First-principles data

formula; space group; case; functional; remark; formation energy [eV/atom]; expt.
CuGePSe; Pca21; -; DFT-r2SCAN; -; -0.22; -
CaLi2Zn2; I4/mmm; -; DFT-r2SCAN; -; -0.07; -
Cd5SSe3Te; I4mm; -; vdW-DF-cx; -; -0.47; -
AlAu2Zr; Fm-3m, #225; -; DFT-r2SCAN; -; -0.58; -
Al4CCsScSe4Te2; I-4m2, #119; -; DFT-r2SCAN; -; -0.99; -
Ga3NiSc2; P3m1, #156; -; r²SCAN+rVV10; -; -0.68; -
Ca4Fe4P4CN3; I4mm; -; DFT-PBEsol; -; -0.91; -
Ag2Au4Pd5; P-1, #2; -; PET-MAD-S 1.6 (machine-learned potential); -; -0.08; -
FePO4·H2O; C2/c; -; r²SCAN+U; -; -1.85; -
As3Co6MgSb; P-6m2, #187; -; DFT-r2SCAN; -; -0.07; -
Cu8In2Sb; C2/m, #12; -; SG4; doubtful: it includes the strain energy of another functional's geometry; 0.08; -
Mg2S2SnTe; P3m1, #156; -; DFT-PBEsol; -; -0.91; -
Ca3Pt3Ga8; C2/m; -; DFT-r2SCAN; -; -0.75; -
I2LiTl; Cmcm, #63; -; DFT-PBEsol; -; -1.03; -
B2 MgTl; -; -; DFT (LDA); -; -0.12; formation enthalpy = -12 kcal/mol (298 K)
CuMg4Tl; I422, #97; -; r²SCAN+rVV10; -; 0.03; -
BaIr2Sb2; I4/mmm, #139; -; DFT (LDA); -; -0.37; -
Rh3Si5U2; Ibam, #72; -; DFT-r2SCAN; -; -0.84; -
CuPbSe3Y; Cmcm, #63; -; DFT-r2SCAN; -; -1.19; -
Cu(OH)Br; P21/c; -; HSE06+D3; -; -0.72; -
CrFe3NiPt; Pm, #6; -; vdW-DF2; doubtful: it includes the strain energy of another functional's geometry; 0.15; -
W3CoNi4; P4/mmm; -; DFT (LDA); doubtful: it includes the strain energy of another functional's geometry; 0.05; -
LiZrNiIn; P-43m; -; MACE-MPA-0 (machine-learned potential); -; -0.25; -
Cl12Se2Zr; Fdd2, #43; -; r²SCAN+rVV10; -; -1.08; -
AlGe12; P-43m; no spin; DFT-r2SCAN; -; 0.02; -
lithium aluminum diselenide (LiAlSe2); I-42d, #122; -; DFT-r2SCAN; -; -1.27; -
Ca4In3Pd; P4/mmm, #123; -; DFT-r2SCAN; -; -0.58; -
Ca4Zn3CdSi4; Imm2; -; vdW-DF-C09; doubtful: it includes the strain energy of another functional's geometry; -0.49; -
AcBiO4; I41/a, #88; -; DFT-r2SCAN; -; -2.14; -
L21 InPd2Ti; -; -; PET-OMATPES (a learned potential that was trained on r²SCAN), at its own relaxed structure and not DFT's; -; -0.62; -
Ag6Cd3As4Se9S3; R3; -; DFT-r2SCAN; -; -0.28; -
YHfIr2; P4/mmm; -; DFT-r2SCAN; -; -1.00; -